Simulation summary

Q: What does HSE06 give for orthorhombic LaNi2As2 (Fmmm, orthorhombic)?
A: The unit cell volume (20 atoms) is 338.4 Å³.

Q: What does PET-MAD-S 1.6 (machine-learned potential) give for orthorhombic W2Al2BC (Amm2, orthorhombic)?
A: The unit cell volume (12 atoms) is 136.2 Å³.

Q: What does PBEsol give for CuZnAl4 (I422)?
A: The unit cell volume (Z = 2) is 181.5 Å³ and the volume per atom is 15.12 Å³.

Q: What does MACE-MPA-0 (machine-learned potential) give for orthorhombic-I hafnium dioxide?
A: The unit cell volume (Z = 8) is 281.8 Å³ and the volume per atom is 11.74 Å³.

Task: estimate the r2SCAN result for orthorhombic HoNiGa4 (Cmcm, orthorhombic).
Answer: unit cell volume 398.9 Å³, number of atoms in the cell 24 and volume per atom 16.62 Å³

Task: estimate the HSE06 result for triclinic SrV4O10 (P-1, triclinic).
Answer: unit cell volume 385.5 Å³, number of formula units Z 2 and volume per atom 12.85 Å³

Q: What does PET-OMat-S (machine-learned potential) give for Mg2NiSi (P63/mmc)?
A: The unit cell volume is 126.9 Å³, the number of formula units Z is 2 and the volume per atom is 15.86 Å³.

Task: estimate the HSE06 result for trigonal Li2Ti7Nb6O30 (P3, trigonal).
Answer: unit cell volume (45 atoms) 529.1 Å³

Q: What does PET-MAD-S 1.6+D3(BJ) (machine-learned potential) give for wurtzite cadmium(II) selenide?
A: The unit cell volume is 113.4 Å³ and the number of formula units Z is 2.

Q: What does PBEsol give for cubic Dy4Ni4BiSb3 (P-43m, cubic)?
A: The unit cell volume (12 atoms) is 249.8 Å³.

Q: What does r2SCAN give for tetragonal Ba2NiAuN (P4/mmm, tetragonal)?
A: The unit cell volume (5 atoms) is 118.2 Å³ and the volume per atom is 23.65 Å³.

Task: estimate the r2SCAN result for tetragonal Ti2Si5 (I4/mmm, tetragonal).
Answer: unit cell volume (Z = 2) 217.8 Å³

Task: estimate the r2SCAN result for orthorhombic LaNd2Ir (Pnma, orthorhombic).
Answer: unit cell volume (Z = 4) 490.1 Å³

Q: What does optB88-vdW give for TaNbN2 (P4/mmm)?
A: The unit cell volume is 43.79 Å³, the number of formula units Z is 1 and the volume per atom is 10.95 Å³.

Q: What does PBEsol give for monoclinic NaSbS2 (sodium metathioantimonite) (C2/m, monoclinic)?
A: The unit cell volume is 357.5 Å³ and the number of atoms in the cell is 16.

Task: estimate the r2SCAN result for tetragonal InScTe (P4/nmm, tetragonal).
Answer: unit cell volume (6 atoms) 185.8 Å³

Task: estimate the r2SCAN+U result for Y2MnFeO6 (P21/c).
Answer: unit cell volume (20 atoms) 226.0 Å³ and volume per atom 11.30 Å³

Task: estimate the PET-OMat-S (machine-learned potential) result for cubic GdPdBi (F-43m, cubic).
Answer: unit cell volume (12 atoms) 310.5 Å³

Task: estimate the r2SCAN+D3(BJ)-ATM result for CsKRbIrH6 (F-43m).
Answer: unit cell volume (Z = 4) 655.4 Å³

Task: estimate the r2SCAN result for FeAlO3 (R32).
Answer: unit cell volume (hexagonal axes, 30 atoms) 278.3 Å³

Q: What does PET-OMat-S (machine-learned potential) give for hexagonal MgO (magnesium monoxide) (P6_3/mmc, hexagonal) (remark: doubtful: it relaxed to a cell whose proportions differ from the given one's by over 8%)?
A: The unit cell volume is 80.57 Å³ and the number of formula units Z is 2.

Q: What does r2SCAN give for monoclinic ordered Mg0.7Zn0.3 (C2/m, monoclinic)?
A: The unit cell volume is 389.6 Å³, the number of atoms in the cell is 20 and the volume per atom is 19.48 Å³.

Task: estimate the PET-OMAD-S (machine-learned potential) result for monoclinic Pb4SnSTe4 (Cm, monoclinic).
Answer: unit cell volume 625.7 Å³ and number of atoms in the cell 20

Q: What does r2SCAN give for monoclinic Sr3Zn4Ge2 (C2/m, monoclinic)?
A: The unit cell volume is 442.4 Å³ and the number of formula units Z is 2.

Q: What does r2SCAN give for trigonal WNbSi3C5 (P3m1, trigonal)?
A: The unit cell volume is 116.3 Å³, the number of formula units Z is 1 and the volume per atom is 11.63 Å³.

Task: estimate the r2SCAN result for hexagonal ScNi2As (P6_3/mmc, hexagonal).
Answer: unit cell volume (8 atoms) 112.3 Å³

Q: What does r2SCAN give for CeRu2Sb2 (I4/mmm)?
A: The unit cell volume (10 atoms) is 215.8 Å³.

Q: What does HSE06 give for tetragonal ScZrGa (I4mm, tetragonal)?
A: The unit cell volume (Z = 2) is 123.6 Å³.

Q: What does r2SCAN+rVV10 give for trigonal Pt2Ga2Al (P3m1, trigonal)?
A: The unit cell volume is 80.10 Å³ and the number of atoms in the cell is 5.

Q: What does PBE give for orthorhombic InS (indium(II) sulfide) (Pccn, orthorhombic)?
A: The unit cell volume is 452.0 Å³ and the number of formula units Z is 8.

Task: estimate the vdW-DF2 result for SnMoS4 (P-6m2).
Answer: unit cell volume 135.7 Å³ and number of formula units Z 1

Q: What does PET-MAD-S 1.6 (machine-learned potential) give for SrSn2As2 (R-3m)?
A: The unit cell volume (hexagonal axes) is 422.5 Å³ and the number of formula units Z is 3.